[r2SCAN meta-GGA] SnGeMoO6 (P42nm), at 300 K: median free path (heat carriers) = 30 nm, median speed (heat carriers) = 3.7 km/s, median lifetime (heat carriers) = 7.2 ps
[r2SCAN meta-GGA] GdBi2O4I (P4/mmm), at 600 K: median free path (heat carriers) = 7.8 nm, median speed (heat carriers) = 1.9 km/s, median lifetime (heat carriers) = 4.7 ps
[r2SCAN+U] Cr1 Cu2 O4 Sc1 (P-3m1, no. 164), calculated at 600 K: median free path (heat carriers) = 31 nm, median speed (heat carriers) = 3.9 km/s, median lifetime (heat carriers) = 7.1 ps
[r2SCAN meta-GGA] Mo1 Ru3 (P-6m2, no. 187), calculated at 600 K: median free path (heat carriers) = 12 nm, median speed (heat carriers) = 2.1 km/s, median lifetime (heat carriers) = 6.0 ps
[r2SCAN meta-GGA] Al2 Se1 Si1 (I-42d, no. 122), calculated at 300 K: median free path (heat carriers) = 120 nm, median speed (heat carriers) = 2.9 km/s, median lifetime (heat carriers) = 34 ps
[r2SCAN+rVV10] IrSF (R3m), at 300 K: median free path (heat carriers) = 100 nm, median speed (heat carriers) = 2.9 km/s, median lifetime (heat carriers) = 33 ps
[r2SCAN meta-GGA] Pd3 S1 (Cmcm, no. 63), calculated at 300 K: median free path (heat carriers) = 15 nm, median speed (heat carriers) = 2.0 km/s, median lifetime (heat carriers) = 6.0 ps
[r2SCAN+rVV10] Cr3 Mo1 Se8 (Pm, no. 6), calculated at 600 K: median free path (heat carriers) = 43 nm, median speed (heat carriers) = 2.6 km/s, median lifetime (heat carriers) = 13 ps
[r2SCAN+rVV10] InSiTe (R-3m), at 600 K: median free path (heat carriers) = 33 nm, median speed (heat carriers) = 1.9 km/s, median lifetime (heat carriers) = 25 ps
[r2SCAN+rVV10] As1 Sc3 Te3 (P63/m, no. 176), calculated at 600 K: median free path (heat carriers) = 19 nm, median speed (heat carriers) = 2.0 km/s, median lifetime (heat carriers) = 9.6 ps
[r2SCAN meta-GGA] BZBP (Pmn21, no. 31), calculated at 300 K: median free path (heat carriers) = 13 nm, median speed (heat carriers) = 2.3 km/s, median lifetime (heat carriers) = 4.8 ps
[r2SCAN meta-GGA] In1 Ir2 Sb1 Ta2 (I-42d, no. 122), calculated at 300 K: median free path (heat carriers) = 72 nm, median speed (heat carriers) = 2.3 km/s, median lifetime (heat carriers) = 24 ps
[r2SCAN meta-GGA] B20 manganese monogermanide, calculated at 300 K: median free path (heat carriers) = 30 nm, median speed (heat carriers) = 2.5 km/s, median lifetime (heat carriers) = 8.6 ps
[r2SCAN meta-GGA] O7 Sc2 Ti2 (C2/m, no. 12), calculated at 600 K: median free path (heat carriers) = 15 nm, median speed (heat carriers) = 3.6 km/s, median lifetime (heat carriers) = 3.5 ps
[r2SCAN meta-GGA] cubic antiperovskite Mg3SbN, calculated at 300 K: median free path (heat carriers) = 22 nm, median speed (heat carriers) = 3.2 km/s, median lifetime (heat carriers) = 7.3 ps
[r2SCAN meta-GGA] tetragonal pentatantalum trisilicide, calculated at 300 K: median free path (heat carriers) = 160 nm, median speed (heat carriers) = 2.5 km/s, median lifetime (heat carriers) = 81 ps